Simulation summary

According to r²SCAN+U, Li6CoF8 in Fm-3m has a magnetic moment per atom of 0.0 Bohr magnetons per atom.
At the sX-LDA level, CaTiP2O8 in C2/m shows a calculated direct band gap of 4.179 eV.
At the HSE06 hybrid DFT level, IrCo$_{4}$Ag$_{3}$ (11$\bar{2}$0) in P3m1, trigonal (d$_{slab}$ = 5.3 Å) shows a vacuum work function of 4.3 eV.
At the GGA-PBEsol level, RbLiCdSeS in C222$_{1}$, orthorhombic shows a volume per atom of 25 Å³ per atom.
According to r²SCAN+rVV10, C$_{8}$H$_{9}$F$_{8}$N$_{4}$NiP in P4/nmm, tetragonal has a N 2p electron count per atom (filled states) of 3.2, an occupied N 2p band center relative to the valence band maximum of -5.07 eV, a H 1s electron count per atom (filled states) of 0.6, an occupied H 1s band center relative to the valence band maximum of -6.56 eV, a F 2p electron count per atom (filled states) of 5.6 and an occupied F 2p band center relative to the valence band maximum of -4.95 eV.
According to r2SCAN meta-GGA, BaAl$_{4}$S$_{7}$ in Pmn2$_{1}$, orthorhombic has an rms vibrational amplitude of barium along a single axis at T = 0 K of 0.052 angstrom, an rms vibrational amplitude of aluminum along a single axis at T = 0 K of 0.052 angstrom and an rms vibrational amplitude of sulfur along a single axis at T = 0 K of 0.055 angstrom.
According to HSE06 + spin-orbit coupling, electron transport in Rb$_{2}$PaF$_{7}$ in C2/c, monoclinic (remark: The electrons are so heavy that they may hop rather than move in bands, which the calculation assumes) has a S (300 K, doping 1e+18 cm⁻³) of -832 uV/K, a S (300 K, doping 1e+19 cm⁻³) of -633 uV/K, a S (300 K, doping 1e+20 cm⁻³) of -434 uV/K and a S (300 K, doping 1e+21 cm⁻³) of -233 uV/K.
According to r2SCAN meta-GGA, La$_{2}$PtAu$_{3}$Zn$_{4}$ in P$\bar{4}$m2, tetragonal has a maximum ρλ over the transport axes of 30.1 ×10⁻¹⁶ Ω m².
At the r2SCAN meta-GGA level, the Ru/AlGaN$_{2}$(000$\bar{1}$) metal-semiconductor junction shows a γ$_{int}$ of 2.45 J m⁻².
At the r²SCAN+rVV10 with HSE06 band edges level, an O interstitial in Pd(IO$_{3}$)$_{2}$ in Pbca, orthorhombic (host decomposition products as atomic reservoirs) shows an E$_{f}$(q = +2, E$_{F}$ = E$_{VBM}$) of 0.57 eV, an E$_{f}$(q = +1, E$_{F}$ = E$_{VBM}$) of 0.98 eV, an E$_{f}$(q = 0, E$_{F}$ = E$_{VBM}$) of 1.79 eV, an E$_{f}$(q = -1, E$_{F}$ = E$_{VBM}$) of 3.41 eV and an E$_{f}$(q = -2, E$_{F}$ = E$_{VBM}$) of 5.34 eV.
At the r2SCAN meta-GGA level, a dilute Zr solute on Nb's site in Nb3B3C in Cmcm (remark: with a chemical potential of -1.38 eV for the replaced atom) shows an impurity solution energy relative to its pure element of -1.98 eV.
At the r2SCAN meta-GGA level, the 119Sn Mössbauer spectrum of CaGaSn2 in P4/mmm shows a chemical isomer shift of tin relative to SnO$_{2}$ or CaSnO$_{3}$ of 2.39 mm/s, an electric quadrupole splitting at the tin nucleus of -1.05 mm/s, a V$_{zz}$(Sn) of 11.9 ×10²¹ V/m² and a tin electric field gradient (EFG) asymmetry parameter of 0.64.
At the r²SCAN+rVV10 level, CaInBi$_{2}$ in P4/mmm, tetragonal shows a V$_{zz}$(Ca) of -0.67 ×10²¹ V/m², a calcium electric field gradient (EFG) asymmetry parameter of 0.00, a size of the Ca NMR quadrupolar coupling C$_{Q}$ of 0.663 MHz, a highest-frequency Ca NQR line of 0.142 MHz, a V$_{zz}$(In) of 3.50 ×10²¹ V/m² and an indium electric field gradient (EFG) asymmetry parameter of 0.00.
At the PET-OMAD-S (machine-learned potential) level, TiPtPd$_{2}$ in P4/mmm, tetragonal (same cell size and shape as HfPtPd$_{2}$) shows a lowest zone-center optical phonon frequency (negative if imaginary) of 98.47 cm-1.
According to r2SCAN meta-GGA, Ti$_{2}$Ir in I4/mmm, tetragonal has an ε″ (interband, 3 eV) of 18 and an ε″ (interband, 5 eV) of 13.
According to r2SCAN meta-GGA, Tm$_{2}$O$_{3}$ in C2/m, monoclinic has a Tm 5d electron count per atom (filled states) of 1.2, an occupied Tm 5d band center relative to the valence band maximum of -2.30 eV, an O 2p electron count per atom (filled states) of 4.9 and an occupied O 2p band center relative to the valence band maximum of -1.66 eV.